Computed values

When SO2 (space group No. 41) (+1.6% strain along [100], no Poisson relaxation) is calculated with r2SCAN+D3(BJ), the median optical transition energy is 9.474 eV, the elastic strain energy is -0.126 meV atom⁻¹ and the uniaxial stress σ (positive in tension) is 0.316 GPa.
We ran DFT-PBEsol on BaGeAs2O8 (space group No. 12) (+1.6% equibiaxial strain in (001)) and found that its median optical transition energy is 9.332 eV, its elastic strain energy is 3.405 meV atom⁻¹ and its average of the two in-plane principal stresses (tension taken as positive) is 2.700 GPa.
When Y3AsS3 (space group Cm) (on the lattice of In3AsS3) is calculated with DFT (r2SCAN), the median optical transition energy is 5.124 eV.